| crystal | space group | theory | result |
|---|---|---|---|
| BaY$_{2}$Te$_{4}$ | Pnma, no. 62 | r2SCAN+rVV10 | magnetic moment 0.00 μB/formula unit |
| HfTi2Fe6Si3 | Immm | r2SCAN+rVV10 | magnetic moment 0.00 μB per formula unit |